| compound | symmetry | theory | share of the lattice thermal conductivity that is tunnelling between modes in HSE06 at 300 K [%] | mean width of the phonons, as a share of their frequency, in HSE06 at 300 K [%] |
|---|---|---|---|---|
| CuHg2InSe4 | Cm, monoclinic | Boltzmann equation in the hybrid HSE06 | 11.48 | 6.6 |